Computed values

## LaNiIrH2 (P-6m2)
r2SCAN results
total spin moment: 0.00 μB/formula unit